formula  space group  theory  result
C10H8Cl2N8Zn  Cc, no. 9  r2SCAN+rVV10  out-of-plane (⊥ ab) electron effective mass m* 7.2 m0; me*[010] 8.0 m0; effective mass of electrons along the crystallographic a axis 19 m0
strontium tungsten oxide Sr2WO5  C2/c, no. 15  r2SCAN meta-GGA  conduction-band effective mass at 2° from the c axis 0.62 m0; me*[010] 1.3 m0; electron effective mass m* along a direction tilted 2° from the reciprocal axis a* 1.8 m0
barium indium oxide Ba4In2O7  Cmcm, no. 63  r2SCAN+rVV10  c-axis electron effective mass 0.41 m0; effective mass of electrons along the crystallographic a axis 0.41 m0; me*[010] 0.65 m0
C9H10N4O3  P-1, no. 2  r2SCAN+rVV10  electron effective mass along a direction 15° from [100] 2.6 m0; electron effective mass along a direction 2° from [111] 7.8 m0
SbICl4  P1  r2SCAN+rVV10  effective mass of electrons along the crystallographic a axis 0.11 m0; electron effective mass along a direction 21° from [111] 15 m0; electron effective mass along a direction 5° from [01−1] 48 m0
Na4LuC3O9F  Cc, no. 9  r2SCAN meta-GGA  electron effective mass perpendicular to the bc plane 0.69 m0; me*[010] 0.75 m0; c-axis electron effective mass 0.77 m0
sodium manganese telluride Na2MnTe2  Ibam, no. 72  r2SCAN+rVV10  effective mass of electrons along the crystallographic a axis 0.99 m0; me*[010] 1.1 m0; c-axis electron effective mass 1.2 m0
C12H9ClN2O4  P-1, no. 2  r2SCAN+rVV10  electron effective mass along a direction 18° from [110] 2.2 m0; electron effective mass at 18° from the normal to the ab plane 6.2 m0; electron effective mass along a direction 27° from [100] 33 m0
KRbAsH  Cm, no. 8  r2SCAN+rVV10  electron effective mass m* along a direction tilted 10° from the reciprocal axis a* 0.26 m0; me*[010] 0.27 m0; conduction-band effective mass at 10° from the c axis 0.44 m0
rubidium lithium lead chloride RbLiPb2Cl6  R3, no. 146  r2SCAN+rVV10  me* (∥ ab) 1.1 m0; c-axis electron effective mass 0.90 m0
intermetallic RbMgSn  C2/m, no. 12  r2SCAN meta-GGA  electron effective mass m* along a direction tilted 24° from the reciprocal axis a* 0.32 m0; me*[010] 0.63 m0; electron effective mass along a direction 13° from [10−1] 1.8 m0
magnesium titanium vanadium oxide Mg14TiVO16  Pmmm, no. 47  r2SCAN+U  me*[010] 0.36 m0; c-axis electron effective mass 0.38 m0; effective mass of electrons along the crystallographic a axis 0.38 m0
sodium silver manganese chloride Na3Ag3MnCl8  R-3m, no. 166  r2SCAN+U  me* (∥ ab) 0.39 m0; c-axis electron effective mass 0.44 m0
calcium indium fluoride CaIn2F8  C2/m, no. 12  r2SCAN meta-GGA  conduction-band effective mass at 16° from the c axis 0.57 m0; electron mass transverse to that direction 0.63 m0
Sr3TeO6  R-3, no. 148  r2SCAN meta-GGA  me* (∥ ab) 0.48 m0; c-axis electron effective mass 0.46 m0
cesium magnesium phosphide CsMg4P3  P4/mmm, no. 123  r2SCAN+rVV10  me* (∥ ab) 0.35 m0; c-axis electron effective mass 0.42 m0
Mn11FeP12O48  Pm, no. 6  r2SCAN+U  me*[010] 0.80 m0; c-axis electron effective mass 3.2 m0
beryllium zinc tin arsenide BeZnSn2As4  I-42m, no. 121  r2SCAN meta-GGA  me* (∥ ab) 0.14 m0; c-axis electron effective mass 0.15 m0
FrSeO2F  P2_1/m, no. 11  r2SCAN meta-GGA  effective mass of electrons along the crystallographic a axis 0.57 m0; me*[010] 6.0 m0
NbK2Br4F2  C2/m, no. 12  r2SCAN+rVV10  me*[010] 6.5 m0; effective mass of electrons along the crystallographic a axis 11 m0
Sr6N2Po3  I4/mmm  r2SCAN+rVV10  me* (∥ ab) 0.44 m0; c-axis electron effective mass 0.16 m0
sodium thallium cobalt chloride NaTlCoCl4  P2_1/m, no. 11  r2SCAN+U+rVV10  conduction-band effective mass at 14° from the c axis 13 m0; me*[010] 34 m0; electron effective mass m* along a direction tilted 14° from the reciprocal axis a* 45 m0
CH3CoNa3O7P2  P2_1/m, no. 11  r2SCAN+rVV10  me*[010] 28 m0
C9H10NO9Sm  P-1  r2SCAN+rVV10  electron effective mass along a direction 9° from [101] 11 m0; conduction-band effective mass 5° off the ac-plane normal 23 m0